Calculated properties

Q: What does r²SCAN give for chalcopyrite CuAlS2?
A: The binding energy Eb of the Frohlich hole polaron is 39 meV and the electron polaron binding energy (Fröhlich model) is 22 meV.